Computed values

Ag2In2Se3S (space group Pm), -1% uniaxial strain along [010] by DFT (r2SCAN) -> cell volume per atom 27.4 A^3/atom
Fr₂CuMnCl₆ (space group No. 139) by r2SCAN+U+rVV10 -> cell volume per atom 26.5 A^3/atom
Gd₆Al₂GeS₁₄ (space group No. 143) by DFT (r2SCAN) -> cell volume per atom 21.6 A^3/atom
InGa4P2As3 (space group R3m), at 1 GPa by hybrid DFT (HSE06) -> cell volume per atom 22.7 A^3/atom